First-principles data

Formula	Space group	Functional	n_max at 1310 nm
ordered GeTe0.75S0.25	R3m, no. 160	r2SCAN with the gap of HSE06, with independent particles	5.85